Calculated properties

formula & symmetry & system & method & remark & result \\
\hline
InAu2Sb & R-3m, No. 166 & uniaxial strain ε = +0.8% along [1-100] & DFT-PBEsol & - & volume 22 Å³/atom \\
Pt9ZnSn2 & P4/mmm, No. 123 & - & DFT-r2SCAN & - & reflectance (450 nm) 60 %; reflectance (550 nm) 67 %; reflectance (633 nm) 64 %; reflectance (650 nm) 63 % \\
CuMg2InS4 & I-42m, No. 121 & - & DFT-r2SCAN & signs depend on the cell's orientation & piezoelectric stress coefficient (e14) 0.25 C/m²; piezoelectric stress coefficient (e36) 0.31 C/m² \\
Sr2Pt3Zn4Ga & P-4m2 & - & DFT-r2SCAN & - & plasma frequency 4.73 eV; rms Fermi velocity 6.44 ×10⁵ m/s; resistivity times mean free path 15.1 ×10⁻¹⁶ Ω m²; lowest plasma frequency 3.90 eV; highest plasma frequency 5.09 eV; resistivity times mean free path along best axis 12.9 ×10⁻¹⁶ Ω m² \\